CuIn2F8 in C2/m, No. 12 | r2SCAN meta-GGA | ΔE to next VB (same spin) 0.72 eV
Co2CrO5 in C2/c, No. 15 | r²SCAN+U | ΔE to next VB (same spin) 0.20 eV
C20H30F6FeP in C2/m, No. 12 | r²SCAN+rVV10 | ΔE to next VB (same spin) 0.50 eV | separation of the valence-band edges of the two spin channels 0.47 eV
FeSe2O5 in C2/c, No. 15 | r²SCAN+U | ΔE to next VB (same spin) 0.00 eV
Zn3MnO4 in I-42m, No. 121 | r²SCAN+U | ΔE to next VB (same spin) 0.00 eV
Na3Li3Ti2F12 in P-1 | r²SCAN+U | ΔE to next VB (same spin) 0.00 eV
FeOF in P21/c, No. 14 | r²SCAN+U | ΔE to next VB (same spin) 0.14 eV
Fe2CrO5 in Cmcm, No. 63 | r²SCAN+U | ΔE to next VB (same spin) 0.00 eV
FeV4O12 in P1 | r²SCAN+U | ΔE to next VB (same spin) 0.06 eV
hexagonal Gd2O2S in P-3m1 | r2SCAN meta-GGA | ΔE to next VB (same spin) 0.00 eV
K3MoH8 in I-42m, No. 121 | r2SCAN meta-GGA | ΔE to next VB (same spin) 1.55 eV
KZnVCl6 in C2/c, No. 15 | r²SCAN+U+rVV10 | ΔE to next VB (same spin) 0.00 eV